Calculated properties

AgCuO2 [C2/m, #12] by r²SCAN (remark: the crystal is unstable) -> energy to give off O2 0.78 eV per molecule
Bi11O42Te4W4Y [P1, #1] by r2SCAN+U (remark: the crystal is unstable) -> energy to give off O2 0.80 eV per molecule